Simulation summary

r2SCAN run on PtAgLi2F8 in Cmmm finished: net magnetic moment μ = 0.00 μ_B/atom